DFT results

We ran RPA, on RPBE's structures on an As₂MoTi(110) slab (space group Pmc2₁, #26) (sites: 2) and found that its adsorption energy of CO in the random phase approximation is -1.28 eV.